DFT results

Calculations on Ca$_4$LaAs$_3$ (I4/mcm) with DFT (PBE) yield a cell volume V (Z = 4) of 893.4 Å³.
With rev-vdW-DF2, we obtain for La$_2$GeI$_2$ (R$\bar{3}$m) a cell volume V (hexagonal axes) of 556.3 Å³, a number of atoms in the cell of 15 and a volume per atom of 37.09 Å³.
Calculations on Ga3BP4 (Pmm2) with DFT (PBEsol) yield a cell volume V of 141.3 Å³ and a number of atoms in the cell of 8.
Calculations on Ta$_3$InC (Cmcm) with DFT (r2SCAN) yield a cell volume V of 320.7 Å³ and a number of formula units Z of 4.
With DFT (PBEsol), we obtain for Zn$_4$TeSe$_3$ (P$\bar{4}$3m) a cell volume V of 190.1 Å³ and a number of formula units Z of 1.
With DFT (r2SCAN), we obtain for NPbSc2Y (P4/mmm) a cell volume V (5 atoms) of 97.20 Å³.
With DFT (PBE), we obtain for RbHgOBr (Pmma) a cell volume V (16 atoms) of 545.6 Å³.
With DFT (r2SCAN), we obtain for Pb2AlTaO6 (Fm-3m) a cell volume V of 483.7 Å³ and a number of formula units Z of 4.
With PET-OMat-S (machine-learned potential), we obtain for Al$_2$In$_4$As$_5$P (P1) a cell volume V of 322.1 Å³ and a number of atoms in the cell of 12.
Calculations on Ag$_2$PbHfO$_4$ (P$\bar{3}$m1) with MACE-MPA-0 (machine-learned potential) yield a cell volume V of 129.8 Å³, a number of formula units Z of 1 and a volume per atom of 16.23 Å³.
Calculations on Cu$_3$Ag (I4/mmm) with DFT (r2SCAN) yield a cell volume V of 103.5 Å³, a number of atoms in the cell of 8 and a volume per atom of 12.94 Å³.
With DFT (r2SCAN), we obtain for KCuS2 (Cmcm) a cell volume V (16 atoms) of 467.8 Å³.
Calculations on cadmium tin arsenide (P$\bar{4}$m2) with SevenNet-l3i5 (machine-learned potential) yield a cell volume V of 118.3 Å³ and a number of atoms in the cell of 4.
Calculations on CaEuSi$_4$ (P$\bar{3}$m1) with DFT (r2SCAN) yield a cell volume V (Z = 1) of 128.4 Å³ and a volume per atom of 21.40 Å³.
Calculations on AgZnH$_2$ (P4/mmm) with PET-OMAD-S (machine-learned potential) yield a cell volume V (Z = 1) of 43.40 Å³ and a volume per atom of 10.85 Å³.
Calculations on Sc$_5$Pb$_3$ (P6$_3$/mcm) with r2SCAN+D4 yield a cell volume V of 384.3 Å³, a number of formula units Z of 2 and a volume per atom of 24.02 Å³.
Calculations on Ba$_2$TiVO$_6$ (P4/mmm) with DFT (r2SCAN) yield a cell volume V of 124.6 Å³ and a number of formula units Z of 1.
Calculations on Zr$_3$TiO$_8$ (Amm2) with DFT (PBE) yield a cell volume V of 268.1 Å³ and a number of formula units Z of 2.
With AM05, we obtain for KNiS$_2$ (C2/c) a cell volume V (16 atoms) of 355.2 Å³.
Calculations on CdGaAsSe (R3m) with hybrid DFT (HSE06) yield a cell volume V (hexagonal axes, 12 atoms) of 308.1 Å³.
With DFT (r2SCAN), we obtain for Re$_2$Ni$_3$Ir$_4$ (P4/mmm) a cell volume V of 236.7 Å³ and a number of atoms in the cell of 18.
With DFT (PBE), we obtain for LaYRu4 (P-3m1) a cell volume V of 221.8 Å³ and a number of formula units Z of 2.
Calculations on ReSSe (P$\bar{3}$m1) with PBE+D3(BJ) yield a cell volume V of 107.5 Å³ and a number of atoms in the cell of 6.
Calculations on Ba$_3$Ta$_2$Se$_9$ (P2$_1$/c) with optB88-vdW yield a cell volume V (56 atoms) of 1613 Å³ and a volume per atom of 28.81 Å³.